Calculated properties

r2SCAN+rVV10 predicts that hafnium (10-10) [P63/mmc] on top of gallium nitride (10-10) [P63mc] (remark: this method failed a lab check: work of separation) has a work of separation of 4.22 J/m2.